{"compound": "CaLa5Ga3", "space_group": "P63/mcm, #193", "method": "r²SCAN", "average atomic basin volume of calcium from Bader analysis [Å³]": 16.7, "average atomic basin volume of lanthanum from Bader analysis [Å³]": 27.4, "average atomic basin volume of gallium from Bader analysis [Å³]": 36.0}
{"compound": "Ba3Pd2", "space_group": "R-3, #148", "method": "r²SCAN", "shear modulus μ [GPa]": 10, "Young's modulus E [GPa]": 27}
{"compound": "cesium bromide", "space_group": "P63/mmc, #194", "observed": "CsBr (cubic, Pm-3m): refractive index = 1.6974 (single crystal, at 589 nm, 298 K)", "method": "HSE06+BSE", "exciton binding energy (lowest direct state) [eV]": 0.751, "energy of the first bright exciton [eV]": 4.393, "index of refraction n at a wavelength of 589 nm accounting for electron-hole attraction": 1.777}
{"compound": "C12H8Cl2N2O5", "space_group": "Cc, #9", "method": "r2SCAN+rVV10", "average atomic basin volume of carbon from Bader analysis [Å³]": 8.4, "average atomic basin volume of hydrogen from Bader analysis [Å³]": 3.7, "average atomic basin volume of oxygen from Bader analysis [Å³]": 16.3, "average atomic basin volume of nitrogen from Bader analysis [Å³]": 14.7, "average atomic basin volume of chlorine from Bader analysis [Å³]": 27.3}
{"compound": "Sc2PdCu2", "space_group": "P4/mbm, #127", "method": "r²SCAN", "partial DOS of Sc 3d states at EF per eV and Sc atom": 1.17, "partial DOS of Pd 4d states at EF per eV and Pd atom": 0.13, "partial DOS of Cu 3d states at EF per eV and Cu atom": 0.081}
{"compound": "In3Ga5Se5S3", "space_group": "P3m1, #156", "system": "(0001)-plane biaxial strain: +1.5%, cell clamped out of plane", "method": "HSE06+D3(BJ)", "lowest zone-center optical phonon frequency (negative if imaginary) [1/cm]": 14.83}
{"compound": "TiNbSnB", "space_group": "P-6m2, #187", "method": "r²SCAN", "shortest Ti–B bond length [Å]": 2.21, "shortest Nb–B bond length [Å]": 2.26, "shortest Nb–Sn bond length [Å]": 2.97, "shortest Ti–Sn bond length [Å]": 2.97}
{"compound": "ScMgGa4", "space_group": "Immm", "method": "r²SCAN", "(ρλ)_max (worst transport axis) [×10⁻¹⁶ Ω m²]": 22.2}
{"compound": "Pd3Al5", "space_group": "Pmmm", "system": "on the lattice of Ag3Al5", "method": "r²SCAN", "electronic density of states near the Fermi level (within about 0.2 eV) [states/eV per atom]": 0.316}
{"compound": "RaAlH5", "space_group": "Pna21", "method": "r²SCAN", "band gap Eg neglecting spin-orbit coupling (r2SCAN) [eV]": 3.31}
{"compound": "Mg2Cd3S4Se", "space_group": "R3m", "system": "(11-20) surface, 4.1 Å film", "method": "LDA", "remark": "doubtful: it includes the strain energy of another functional's geometry", "specific surface energy [J/m^2]": 0.55}
{"compound": "SrYGa2", "space_group": "P4/mmm, #123", "method": "r²SCAN", "width of the energy range where the principal components of Re ε differ in sign [eV]": 0.00, "mean imaginary dielectric constant ε₂ due to interband transitions at wavelengths of 800 to 2500 nm": 22}
{"compound": "RbHI2", "space_group": "I4/mcm, #140", "method": "LDA", "calculated band gap Eg [eV]": 3.71}
{"compound": "SrCaSn(101) [Pnma] with an Al(100) [Fm-3m] overlayer, fit 3", "method": "r2SCAN+rVV10 with HSE06 band edges", "remark": "this method failed a lab check: a barrier's change between two metals on one substrate", "n-type SBH [eV]": 0.0616, "p-type SBH [eV]": 0.558}
{"compound": "GaP(110) contacted by TiCu", "method": "r2SCAN with HSE06 band edges", "remark": "this method failed its lab check", "n-type SBH [eV]": 1.22, "p-type SBH [eV]": 1.01}
{"compound": "SnHfS2Se2", "space_group": "P3m1, #156", "method": "r2SCAN+rVV10", "formation enthalpy [eV per atom]": -1.11}